crystal  symmetry  theory  computed band gap [eV]
Ca3Cu8O11  P2/m  r²SCAN+U  1.51